Calculated properties

We ran r²SCAN on rhombohedral BiFeO₃ (remark: without LO-TO splitting) and found that its top optical phonon is 630 cm-1. Measurements on it find a highest zone-centre phonon of 525 cm⁻¹ (rhombohedral R3c, bulk sample, E mode, Raman spectroscopy).